Q: What does r2SCAN give for tetragonal La$_2$HfPd$_9$ in No. 123?
A: The calculated density is 11.12 g cm⁻³, the decomposition energy (negative if stable) is 6 meV per atom, the cohesive energy is 5.10 eV/atom and the DOS at the Fermi level is 0.22 per eV per atom.

Task: estimate the r2SCAN result for Na2Cu2USe4 in C2/m.
Answer: calculated energy band gap 0.5 eV

Q: What does r2SCAN with the coupling to phonons give for orthorhombic Sc$_4$S$_3$ in No. 65?
A: The Sommerfeld constant from r2SCAN with any spin-orbit coupling correction included is 11.28 mJ/(mol K²).

Task: estimate the r2SCAN result for Y3AlS6 in Cmc21.
Answer: d$_{NN}$(Al–S) 2.25 Å and d$_{NN}$(Y–S) 2.67 Å

Q: What does r2SCAN give for hexagonal Ni$_6$CuZn in No. 187?
A: The worst-axis ρ$_{0λ}$ is 9.12 ×10⁻¹⁶ Ω m² and the spin polarization of the current is 54 %.

Task: estimate the PBEsol result for NaSr2AcTe2Se2 in P2/m (+2% uniaxial strain along [010]).
Answer: mean atomic volume 33 Å3/atom

Task: estimate the r2SCAN+rVV10 with HSE06 band edges result for Sn on Bi's site in BiF5 in I4/m (in equilibrium with the phases into which the crystal would decompose).
Answer: defect formation energy at mid-gap 1.35 eV

Q: What does r2SCAN give for tetragonal V$_5$Sb$_4$ in No. 87?
A: The N(E$_F$) is 0.31 per eV per atom.

Task: estimate the r2SCAN result for tetragonal NiCuGa$_4$ in No. 140.
Answer: mean net atomic charge of Ni from Bader analysis -0.56 e, mean net atomic charge of Cu from Bader analysis -0.17 e and mean net atomic charge of Ga from Bader analysis 0.18 e

Q: What does r2SCAN give for an α-lanthanum disulfide(001) slab (outermost layer LaS, subsurface S)?
A: The outward displacement of the outermost S atoms relative to the slab centre is -0.10 Å and the outward displacement of the outermost La atoms relative to the slab centre is -0.33 Å.

Task: estimate the r2SCAN result for a monoclinic Sc$_2$Cr$_4$Al$_3$C$_3$(001) slab in No. 15 (outermost layer Sc, subsurface 2 Cr and, on the other side, outermost layer 3 Al, subsurface Sc).
Answer: γ$_{avg}$ 1.86 J m-2 and mean direction-averaged surface stress (tensile positive) -0.5 N/m

Task: estimate the r2SCAN result for tetragonal Cu$_2$MnSiS$_4$ in No. 121.
Answer: first-order pressure coefficient of the electronic gap -8.7 meV/GPa, calculated volume deformation potential of the band gap a$_V$ 0.72 eV, fractional change in magnetic moment per fractional change in volume 0.08 and K 82.7 GPa

Task: estimate the r2SCAN+rVV10 result for a dilute Cu solute in Nb3Te4 in P63/m (remark: it replaces Nb).
Answer: dissolution enthalpy under solute-saturated conditions 0.79 eV and ΔV 6.5 Å³ per solute atom

Q: What does r2SCAN give for an orthorhombic chromium antimony trisulfide(001) slab in No. 62 (12.5 Å film)?
A: The conduction band minimum below the vacuum level is 4.3 eV.

Task: estimate the PET-OMat-S+D3(BJ) (machine-learned potential) result for Rb2PbCd2Se4 in C2/m (+3% uniaxial strain along [010], other dimensions held).
Answer: strain-induced change in total energy 4.271 meV per atom and longitudinal stress in uniaxial tension (+) or compression (−) 1.449 GPa

Task: estimate the r2SCAN result for a Rh$_3$Se$_8$/SiGe(001) stack.
Answer: interfacial energy σ 0.64 J m-2